Simulation summary

monoclinic CrPS4 (C2/m) was studied in r2SCAN+rVV10, where its vibrational entropy (50 K) equals 10.2 J/(mol K), its vibrational entropy (100 K) equals 37.2 J/(mol K), its vibrational entropy (200 K) equals 94.8 J/(mol K), its vibrational entropy (298 K) equals 141.0 J/(mol K), its vibrational entropy (600 K) equals 235.8 J/(mol K) and its vibrational entropy (1000 K) equals 310.2 J/(mol K).
Within r2SCAN+rVV10, amorphous Si42Al23Ba23Sr12 oxynitride with 44% N (remark: a learned potential made the glass) is found to have a vibrational entropy at 300 K of 2.18 k_B per atom and a zero-point energy of 84.8 meV/atom.